HSE06 + SOC run on Ba2La2ZnW2O12 (#148), negative charge carriers (e⁻) finished: thermopower at 900 K for a doping level of 1e+18 cm⁻³ = -816 μV K⁻¹, thermopower at 900 K for a doping level of 1e+19 cm⁻³ = -617 μV K⁻¹, thermopower at 900 K for a doping level of 1e+20 cm⁻³ = -419 μV K⁻¹, thermopower at 900 K for a doping level of 1e+21 cm⁻³ = -218 μV K⁻¹
r2SCAN + SOC run on orthorhombic iron disilicide, p-type transport (remark: The undoped crystal's own electrons and holes change the coefficient by 10 μV/K or more up to 10¹⁹ per cm³ at 900 K, and the second set's often at heavier doping and lower temperature too. Those values hang on the gap, and on giving electrons and holes the same relaxation time. HSE06 gives these bands a gap of 1.60 eV) finished: thermopower at 900 K for a doping level of 1e+18 cm⁻³ = 363 μV K⁻¹, thermopower at 900 K for a doping level of 1e+19 cm⁻³ = 508 μV K⁻¹, thermopower at 900 K for a doping level of 1e+20 cm⁻³ = 340 μV K⁻¹, thermopower at 900 K for a doping level of 1e+21 cm⁻³ = 170 μV K⁻¹
r2SCAN + SOC run on YAs3O9 (#9), negative charge carriers (e⁻) finished: thermopower at 900 K for a doping level of 1e+18 cm⁻³ = -578 μV K⁻¹, thermopower at 900 K for a doping level of 1e+19 cm⁻³ = -381 μV K⁻¹, thermopower at 900 K for a doping level of 1e+20 cm⁻³ = -193 μV K⁻¹
r2SCAN + SOC run on In2Se5 (Cc), holes finished: thermopower at 900 K for a doping level of 1e+18 cm⁻³ = 720 μV K⁻¹, thermopower at 900 K for a doping level of 1e+19 cm⁻³ = 524 μV K⁻¹, thermopower at 900 K for a doping level of 1e+20 cm⁻³ = 326 μV K⁻¹, thermopower at 900 K for a doping level of 1e+21 cm⁻³ = 136 μV K⁻¹
HSE06 + SOC run on BaPt(PO4)2 (C2/m), electrons finished: thermopower at 900 K for a doping level of 1e+18 cm⁻³ = -780 μV K⁻¹, thermopower at 900 K for a doping level of 1e+19 cm⁻³ = -582 μV K⁻¹, thermopower at 900 K for a doping level of 1e+20 cm⁻³ = -383 μV K⁻¹, thermopower at 900 K for a doping level of 1e+21 cm⁻³ = -182 μV K⁻¹
r2SCAN + SOC run on CoIn3 (P42/mnm), holes (remark: The undoped crystal's own electrons and holes change the coefficient by 10 μV/K or more up to 10²¹ per cm³ at 300 K, up to 10²¹ at 600 K and up to 10²¹ at 900 K, and the second set's often at heavier doping and lower temperature too. Those values, of which some even have their sign reversed, hang on the overlap, and on giving electrons and holes the same relaxation time) finished: thermopower at 900 K for a doping level of 1e+18 cm⁻³ = -44 μV K⁻¹, thermopower at 900 K for a doping level of 1e+19 cm⁻³ = -44 μV K⁻¹, thermopower at 900 K for a doping level of 1e+20 cm⁻³ = -43 μV K⁻¹, thermopower at 900 K for a doping level of 1e+21 cm⁻³ = -44 μV K⁻¹
HSE06 + SOC run on SbS (#164), negative charge carriers (e⁻) finished: thermopower at 900 K for a doping level of 1e+18 cm⁻³ = -18 μV K⁻¹, thermopower at 900 K for a doping level of 1e+19 cm⁻³ = -23 μV K⁻¹, thermopower at 900 K for a doping level of 1e+20 cm⁻³ = -54 μV K⁻¹
r2SCAN + SOC run on AgCuZrTe3 (silver copper zirconium telluride) (#12), negative charge carriers (e⁻) (remark: The undoped crystal's own electrons and holes change the coefficient by 10 μV/K or more up to 10¹⁸ per cm³ at 300 K, up to 10¹⁹ at 600 K and up to 10²⁰ at 900 K, and the second set's often at heavier doping and lower temperature too. Those values, of which some even have their sign reversed, hang on the gap, and on giving electrons and holes the same relaxation time. r2SCAN usually makes a gap too narrow. HSE06 gives these bands a gap of 0.54 eV) finished: thermopower at 900 K for a doping level of 1e+18 cm⁻³ = 19 μV K⁻¹, thermopower at 900 K for a doping level of 1e+19 cm⁻³ = -24 μV K⁻¹, thermopower at 900 K for a doping level of 1e+20 cm⁻³ = -210 μV K⁻¹, thermopower at 900 K for a doping level of 1e+21 cm⁻³ = -88 μV K⁻¹
r2SCAN + SOC run on half-Heusler CaAuBi, negative charge carriers (e⁻) (remark: The undoped crystal's own electrons and holes change the coefficient by 10 μV/K or more up to 10²⁰ per cm³ at 300 K, up to 10²⁰ at 600 K and up to 10²¹ at 900 K, and the second set's often at heavier doping and lower temperature too. Those values hang on the overlap, and on giving electrons and holes the same relaxation time. r2SCAN can close a real gap. HSE06 gives these bands no gap) finished: thermopower at 900 K for a doping level of 1e+18 cm⁻³ = -68 μV K⁻¹, thermopower at 900 K for a doping level of 1e+19 cm⁻³ = -68 μV K⁻¹, thermopower at 900 K for a doping level of 1e+20 cm⁻³ = -69 μV K⁻¹, thermopower at 900 K for a doping level of 1e+21 cm⁻³ = -57 μV K⁻¹
HSE06 + SOC run on MoSBr (#216), negative charge carriers (e⁻) finished: thermopower at 900 K for a doping level of 1e+18 cm⁻³ = -686 μV K⁻¹, thermopower at 900 K for a doping level of 1e+19 cm⁻³ = -488 μV K⁻¹, thermopower at 900 K for a doping level of 1e+20 cm⁻³ = -292 μV K⁻¹, thermopower at 900 K for a doping level of 1e+21 cm⁻³ = -110 μV K⁻¹
r2SCAN + SOC run on cadmium telluromolybdate (CdMoTeO6) (#113), p-type transport finished: thermopower at 900 K for a doping level of 1e+18 cm⁻³ = 839 μV K⁻¹, thermopower at 900 K for a doping level of 1e+19 cm⁻³ = 641 μV K⁻¹, thermopower at 900 K for a doping level of 1e+20 cm⁻³ = 442 μV K⁻¹, thermopower at 900 K for a doping level of 1e+21 cm⁻³ = 242 μV K⁻¹
r2SCAN + SOC run on germanium disulphide (GeS2) (#137), p-type transport finished: thermopower at 900 K for a doping level of 1e+18 cm⁻³ = 791 μV K⁻¹, thermopower at 900 K for a doping level of 1e+19 cm⁻³ = 594 μV K⁻¹, thermopower at 900 K for a doping level of 1e+20 cm⁻³ = 395 μV K⁻¹, thermopower at 900 K for a doping level of 1e+21 cm⁻³ = 198 μV K⁻¹
HSE06 + SOC run on Rb2TeSe2 (#36), negative charge carriers (e⁻) finished: thermopower at 900 K for a doping level of 1e+18 cm⁻³ = -618 μV K⁻¹, thermopower at 900 K for a doping level of 1e+19 cm⁻³ = -420 μV K⁻¹, thermopower at 900 K for a doping level of 1e+20 cm⁻³ = -224 μV K⁻¹, thermopower at 900 K for a doping level of 1e+21 cm⁻³ = -73 μV K⁻¹
HSE06 + SOC run on KAu(SO4)2 (#15), negative charge carriers (e⁻) (remark: The electrons are so heavy that they may hop rather than move in bands, which the calculation assumes) finished: thermopower at 900 K for a doping level of 1e+18 cm⁻³ = -800 μV K⁻¹, thermopower at 900 K for a doping level of 1e+19 cm⁻³ = -601 μV K⁻¹, thermopower at 900 K for a doping level of 1e+20 cm⁻³ = -402 μV K⁻¹, thermopower at 900 K for a doping level of 1e+21 cm⁻³ = -198 μV K⁻¹
r2SCAN + SOC run on ZnH2C4O4 (#15), negative charge carriers (e⁻) finished: thermopower at 900 K for a doping level of 1e+18 cm⁻³ = -798 μV K⁻¹, thermopower at 900 K for a doping level of 1e+19 cm⁻³ = -600 μV K⁻¹, thermopower at 900 K for a doping level of 1e+20 cm⁻³ = -401 μV K⁻¹, thermopower at 900 K for a doping level of 1e+21 cm⁻³ = -202 μV K⁻¹
r2SCAN + SOC run on β-plumbic oxide, negative charge carriers (e⁻) (remark: The undoped crystal's own electrons and holes change the coefficient by 10 μV/K or more up to 10²⁰ per cm³ at 300 K, up to 10²⁰ at 600 K and up to 10²⁰ at 900 K, and the second set's often at heavier doping and lower temperature too. Those values hang on the overlap, and on giving electrons and holes the same relaxation time. r2SCAN can close a real gap) finished: thermopower at 900 K for a doping level of 1e+18 cm⁻³ = -20 μV K⁻¹, thermopower at 900 K for a doping level of 1e+19 cm⁻³ = -21 μV K⁻¹, thermopower at 900 K for a doping level of 1e+20 cm⁻³ = -32 μV K⁻¹
r2SCAN + SOC run on ordered In1.5Ga0.5O3 (#206), negative charge carriers (e⁻) finished: thermopower at 900 K for a doping level of 1e+18 cm⁻³ = -440 μV K⁻¹, thermopower at 900 K for a doping level of 1e+19 cm⁻³ = -247 μV K⁻¹, thermopower at 900 K for a doping level of 1e+20 cm⁻³ = -92 μV K⁻¹
r2SCAN + SOC run on ferroelectric tin hexathiohypodiphosphate, p-type transport finished: thermopower at 900 K for a doping level of 1e+18 cm⁻³ = 751 μV K⁻¹, thermopower at 900 K for a doping level of 1e+19 cm⁻³ = 553 μV K⁻¹, thermopower at 900 K for a doping level of 1e+20 cm⁻³ = 355 μV K⁻¹, thermopower at 900 K for a doping level of 1e+21 cm⁻³ = 156 μV K⁻¹
r2SCAN + SOC run on Na6WP4 (sodium tungsten phosphide) (#186), negative charge carriers (e⁻) (remark: The undoped crystal's own electrons and holes change the coefficient by 10 μV/K or more up to 10¹⁸ per cm³ at 900 K, and the second set's often at heavier doping and lower temperature too. Those values hang on the gap, and on giving electrons and holes the same relaxation time. r2SCAN usually makes a gap too narrow. HSE06 gives these bands a gap of 1.80 eV) finished: thermopower at 900 K for a doping level of 1e+18 cm⁻³ = -732 μV K⁻¹, thermopower at 900 K for a doping level of 1e+19 cm⁻³ = -562 μV K⁻¹, thermopower at 900 K for a doping level of 1e+20 cm⁻³ = -364 μV K⁻¹, thermopower at 900 K for a doping level of 1e+21 cm⁻³ = -170 μV K⁻¹
HSE06 + SOC run on tantalum monophosphide (TaP) (#109), negative charge carriers (e⁻) finished: thermopower at 900 K for a doping level of 1e+18 cm⁻³ = -20 μV K⁻¹, thermopower at 900 K for a doping level of 1e+19 cm⁻³ = -23 μV K⁻¹, thermopower at 900 K for a doping level of 1e+20 cm⁻³ = -52 μV K⁻¹, thermopower at 900 K for a doping level of 1e+21 cm⁻³ = -111 μV K⁻¹
HSE06 + SOC run on indium sesquitelluride (In2Te3) (#109), p-type transport finished: thermopower at 900 K for a doping level of 1e+18 cm⁻³ = 594 μV K⁻¹, thermopower at 900 K for a doping level of 1e+19 cm⁻³ = 398 μV K⁻¹, thermopower at 900 K for a doping level of 1e+20 cm⁻³ = 221 μV K⁻¹, thermopower at 900 K for a doping level of 1e+21 cm⁻³ = 90 μV K⁻¹
r2SCAN + SOC run on CdBeS2 (I-42d), electrons finished: thermopower at 900 K for a doping level of 1e+18 cm⁻³ = -484 μV K⁻¹, thermopower at 900 K for a doping level of 1e+19 cm⁻³ = -289 μV K⁻¹, thermopower at 900 K for a doping level of 1e+20 cm⁻³ = -124 μV K⁻¹
HSE06 + SOC run on Ca2GaTaO6 (P21/c), electrons finished: thermopower at 900 K for a doping level of 1e+18 cm⁻³ = -793 μV K⁻¹, thermopower at 900 K for a doping level of 1e+19 cm⁻³ = -595 μV K⁻¹, thermopower at 900 K for a doping level of 1e+20 cm⁻³ = -397 μV K⁻¹, thermopower at 900 K for a doping level of 1e+21 cm⁻³ = -207 μV K⁻¹
r2SCAN + SOC run on SbAsO4 (#11), negative charge carriers (e⁻) finished: thermopower at 900 K for a doping level of 1e+18 cm⁻³ = -770 μV K⁻¹, thermopower at 900 K for a doping level of 1e+19 cm⁻³ = -572 μV K⁻¹, thermopower at 900 K for a doping level of 1e+20 cm⁻³ = -375 μV K⁻¹, thermopower at 900 K for a doping level of 1e+21 cm⁻³ = -187 μV K⁻¹
HSE06 + SOC run on rhombohedral CsGeBr3 (R3m), holes finished: thermopower at 900 K for a doping level of 1e+18 cm⁻³ = 398 μV K⁻¹, thermopower at 900 K for a doping level of 1e+19 cm⁻³ = 212 μV K⁻¹, thermopower at 900 K for a doping level of 1e+20 cm⁻³ = 82 μV K⁻¹
r2SCAN + SOC run on BeSnN2 (beryllium tin nitride) (#33), p-type transport finished: thermopower at 900 K for a doping level of 1e+18 cm⁻³ = 731 μV K⁻¹, thermopower at 900 K for a doping level of 1e+19 cm⁻³ = 534 μV K⁻¹, thermopower at 900 K for a doping level of 1e+20 cm⁻³ = 341 μV K⁻¹, thermopower at 900 K for a doping level of 1e+21 cm⁻³ = 172 μV K⁻¹
r2SCAN + SOC run on ilmenite sodium metabismuthate (#148), p-type transport (remark: The undoped crystal's own electrons and holes change the coefficient by 10 μV/K or more up to 10¹⁸ per cm³ at 900 K, and the second set's often at heavier doping and lower temperature too. Those values hang on the gap, and on giving electrons and holes the same relaxation time. r2SCAN usually makes a gap too narrow. HSE06 gives these bands a gap of 2.66 eV; The holes are so heavy that they may hop rather than move in bands, which the calculation assumes) finished: thermopower at 900 K for a doping level of 1e+18 cm⁻³ = 937 μV K⁻¹, thermopower at 900 K for a doping level of 1e+19 cm⁻³ = 751 μV K⁻¹, thermopower at 900 K for a doping level of 1e+20 cm⁻³ = 552 μV K⁻¹, thermopower at 900 K for a doping level of 1e+21 cm⁻³ = 355 μV K⁻¹
HSE06 run on DyRh3C (dysprosium rhodium carbide) (#221), p-type transport finished: thermopower at 900 K for a doping level of 1e+18 cm⁻³ = -6 μV K⁻¹, thermopower at 900 K for a doping level of 1e+19 cm⁻³ = -6 μV K⁻¹, thermopower at 900 K for a doping level of 1e+20 cm⁻³ = -3 μV K⁻¹, thermopower at 900 K for a doping level of 1e+21 cm⁻³ = 44 μV K⁻¹
r2SCAN + SOC run on Mg2InTaO6 (R3), holes finished: thermopower at 900 K for a doping level of 1e+18 cm⁻³ = 864 μV K⁻¹, thermopower at 900 K for a doping level of 1e+19 cm⁻³ = 666 μV K⁻¹, thermopower at 900 K for a doping level of 1e+20 cm⁻³ = 468 μV K⁻¹, thermopower at 900 K for a doping level of 1e+21 cm⁻³ = 271 μV K⁻¹
HSE06 + SOC run on Nb3TeI7 (P3m1), electrons finished: thermopower at 900 K for a doping level of 1e+18 cm⁻³ = -576 μV K⁻¹, thermopower at 900 K for a doping level of 1e+19 cm⁻³ = -493 μV K⁻¹, thermopower at 900 K for a doping level of 1e+20 cm⁻³ = -298 μV K⁻¹, thermopower at 900 K for a doping level of 1e+21 cm⁻³ = -101 μV K⁻¹
r2SCAN + SOC run on Pb2CdUO6 (lead cadmium uranium oxide) (#14), negative charge carriers (e⁻) (remark: The undoped crystal's own electrons and holes change the coefficient by 10 μV/K or more up to 10¹⁸ per cm³ at 900 K, and the second set's often at heavier doping and lower temperature too. Those values hang on the gap, and on giving electrons and holes the same relaxation time. r2SCAN usually makes a gap too narrow. HSE06 gives these bands a gap of 2.98 eV; The electrons are so heavy that they may hop rather than move in bands, which the calculation assumes) finished: thermopower at 900 K for a doping level of 1e+18 cm⁻³ = -772 μV K⁻¹, thermopower at 900 K for a doping level of 1e+19 cm⁻³ = -625 μV K⁻¹, thermopower at 900 K for a doping level of 1e+20 cm⁻³ = -426 μV K⁻¹, thermopower at 900 K for a doping level of 1e+21 cm⁻³ = -223 μV K⁻¹
r2SCAN + SOC run on CaAgAsO4 (Cmcm), electrons finished: thermopower at 900 K for a doping level of 1e+18 cm⁻³ = -516 μV K⁻¹, thermopower at 900 K for a doping level of 1e+19 cm⁻³ = -320 μV K⁻¹, thermopower at 900 K for a doping level of 1e+20 cm⁻³ = -142 μV K⁻¹